Calculated properties

Q: What does r2SCANh give for α-CrO₄Sr₂ [I4/mmm]?
A: The volume of the conventional unit cell is 181.0 Å³ and the number of formula units Z is 2.

Q: What does r2SCAN+D4 give for CdI₂O₆ [P2₁/c]?
A: The unit cell volume (Z = 2) is 266.8 Å³.

Task: estimate the MS0 result for BiGaTe₂ [R3̄m].
Answer: conventional cell volume (hexagonal axes, 12 atoms) 358.3 Å³ and volume per atom 29.86 Å³

Task: estimate the HSE06+D3 result for Ga₄In₂S₃Se₂Te [Cm].
Answer: unit cell volume (Z = 2) 633.6 Å³

Task: estimate the r²SCAN result for BaCaSi [Pnma].
Answer: conventional cell volume (Z = 4) 396.1 Å³

Q: What does SCAN+rVV10 give for BaAlSb2O8 [P-3m1]?
A: The unit cell volume is 195.2 Å³ and the number of formula units Z is 1.

Q: What does GGA-PBE give for Fe₃Ti₂Zn₂ [P6/mmm]?
A: The volume of the unit cell (Z = 1) is 95.20 Å³ and the volume per atom is 13.60 Å³.

Task: estimate the GGA-PBE result for LiTaO3 [Cmcm].
Answer: unit cell volume 288.5 Å³ and number of atoms in the cell 20

Q: What does GGA-PBE give for AsK₄PZn [R3m]?
A: The unit cell volume (hexagonal axes) is 760.3 Å³ and the number of atoms in the cell is 21.

Task: estimate the r²SCAN result for B₂KO₆RaY [R3m].
Answer: volume of the conventional unit cell (hexagonal axes) 468.6 Å³ and number of atoms in the cell 33

Task: estimate the GGA-PBEsol result for Ga₃Rh₄Sn₂ [R3̄m].
Answer: volume of the unit cell (hexagonal axes, 27 atoms) 428.2 Å³

Task: estimate the GGA-PBEsol result for In₂O₆SiSn [P31m].
Answer: unit-cell volume 154.5 Å³ and number of formula units Z 1

Q: What does HSE give for GaLaZn [P6₃/mmc]?
A: The unit cell volume (Z = 2) is 142.1 Å³.

Task: estimate the PET-OMAD-S (machine-learned potential) result for Cd₂Rb₂S₄Sr [C2/m].
Answer: cell volume (Z = 2) 501.8 Å³

Q: What does r²SCAN give for C₄GaLiN₄ [P4̄3m]?
A: The cell volume (Z = 1) is 206.9 Å³ and the volume per atom is 20.69 Å³.

Q: What does GGA-PBE give for D8₈ Mn₅Si₃?
A: The cell volume (Z = 2) is 197.7 Å³ and the volume per atom is 12.36 Å³.

Task: estimate the r²SCAN result for O₄Sr [C2/c].
Answer: cell volume 247.1 Å³ and number of atoms in the cell 20

Task: estimate the r²SCAN result for KNaNbO₆Ta [F4̄3m].
Answer: conventional cell volume (40 atoms) 501.6 Å³

Task: estimate the r2SCAN+U result for Li5Cu3Ti4O12 [C2/m].
Answer: unit cell volume (48 atoms) 478.6 Å³

Q: What does GGA-PBE give for AlI₃O₉ [P6₃]?
A: The cell volume is 385.6 Å³, the number of atoms in the cell is 26 and the volume per atom is 14.83 Å³.

Task: estimate the GGA-PBEsol result for GeO₈Si₂Sn [C2].
Answer: cell volume 368.5 Å³ and number of formula units Z 2

Task: estimate the r²SCAN result for GeO₆Sn₂Sr [Imm2] (remark: doubtful: this method may have relaxed the cell to another structure than the given one).
Answer: volume of the unit cell (20 atoms) 262.1 Å³

Task: estimate the PET-OMat-S+D3(BJ) (machine-learned potential) result for CsGe₂I₆Rb [P4/mmm].
Answer: volume of the conventional unit cell 410.8 Å³, number of formula units Z 1 and volume per atom 41.08 Å³

Q: What does AM05 give for L12 Fe3Pt [Pm-3m]?
A: The volume of the conventional unit cell (Z = 1) is 49.46 Å³.